Computed values

crystal	space group	case	functional	remark	result
Tl₃Bi₂ScTe₆	#12	-	r2SCAN+rVV10	-	formation energy -0.59 eV per atom
Y₂NbPt₄Ge₃	#115	-	DFT-r2SCAN	-	unscreened plasma energy of free electrons 2.31 eV; least unscreened plasma energy over polarisations 1.91 eV; lowest plasmon 15.74 eV; sunlight absorbed by an opaque piece 52 %; daylight through a 10 nm film 26 %; width of hyperbolic range 0.00 eV
CaScAuZn	#99	-	DFT-r2SCAN	-	electrons per atom (filled shells, Sc 3d) 2.1; band centre from the Fermi level (filled shells, Sc 3d) -1.93 eV; electrons per atom (filled shells, Au 5d) 9.7; band centre from the Fermi level (filled shells, Au 5d) -5.02 eV; electrons per atom (filled shells, Zn 3d) 10; band centre from the Fermi level (filled shells, Zn 3d) -7.25 eV
MoCuZn₂	#123	spin-orbit: if heavy	r2SCAN with the coupling to phonons	-	Sommerfeld coefficient γ in r2SCAN, with any correction for spin-orbit coupling 4.12 mJ/(mol K²)
SrNH	#62	Y-for-Sr substitution (Y_Sr), in the growth environment that most promotes this defect	r2SCAN with HSE06 band edges	further charges may be stable	formation energy with Fermi level at valence band top (charge +1) -0.90 eV
Mn₃FeS₄	#215	-	DFT-r2SCAN	-	effective density of valence states at 300 K 1.6e+20 per cm³; distance to the next valence band of its spin 0.77 eV; distance to the valence top of the other spin 0.77 eV
LaPt4In	F-43m	-	DFT-r2SCAN	-	volume 19.0 Å³ per atom
Mo2NiIr	Pmm2	-	DFT-r2SCAN	-	formation energy -0.15 eV per atom
LaYNiPd	#38	(100) surface plane, YPd-terminated, with LaNi beneath and, on the other side, LaNi-terminated, with YPd beneath	DFT-r2SCAN	-	mean surface energy 1.14 J/m²; mean tensile surface stress averaged over directions 0.7 N/m
KScO2	R-3m	-	DFT-r2SCAN	-	electron effective mass 0.83 electron masses
BaSn₃S₆	#11	-	r2SCAN+rVV10	-	calculated least direct gap 1.04 eV; calculated band gap with spin-orbit coupling 0.76 eV
NaTlUBr₆	#163	-	r2SCAN+U	-	site moments (U) 1.97 μB